{"formula": "Mg2ZnCdTe4", "sg": "I-4", "xc": "r2SCAN", "cell volume (16 atoms) [Å³]": 523.8}
{"formula": "As5O9Rb3", "sg": "No. 157", "xc": "MACE-MPA-0 (machine-learned potential)", "cell volume [Å³]": 378.9, "number of formula units Z": 1}
{"formula": "AlGa5P6", "sg": "No. 156", "xc": "GFN1-xTB (tight binding)", "cell volume [Å³]": 267.8, "number of atoms in the cell": 12, "volume per atom [Å³]": 22.31}
{"formula": "AlAsBN", "sg": "No. 187", "xc": "PBE+D3", "cell volume (4 atoms) [Å³]": 66.37}
{"formula": "open-framework Si (Si24)", "sg": "No. 63", "xc": "EDIP (force field)", "cell volume (24 atoms) [Å³]": 536.0}
{"formula": "double perovskite O6Sr2UZn", "xc": "PBEsol", "cell volume (20 atoms) [Å³]": 273.0}
{"formula": "ordered MgSe0.8Te0.2", "sg": "No. 119", "xc": "PET-OMat-S+D3(BJ) (machine-learned potential)", "cell volume (20 atoms) [Å³]": 543.9}
{"formula": "FeP2Zr2", "sg": "No. 11", "xc": "r2SCAN+rVV10", "cell volume [Å³]": 164.1, "number of atoms in the cell": 10}
{"formula": "P2Se6Zn2", "sg": "No. 148", "xc": "r2SCAN", "cell volume (hexagonal axes) [Å³]": 719.7, "number of atoms in the cell": 30}
{"formula": "B2BaCuO5", "sg": "No. 5", "xc": "r2SCAN", "cell volume [Å³]": 236.9, "number of formula units Z": 2}
{"formula": "Bi2MgSn", "sg": "No. 122", "xc": "mBEEF", "cell volume [Å³]": 601.7, "number of formula units Z": 4}
{"formula": "K6CoS4", "sg": "P63mc", "xc": "r2SCAN+rVV10", "cell volume [Å³]": 616.7, "number of atoms in the cell": 22}